r²SCAN gives Mn5Al8 (space group I4/mmm) a volume of the conventional unit cell (26 atoms) of 386.1 Å³ and a volume per atom of 14.85 Å³.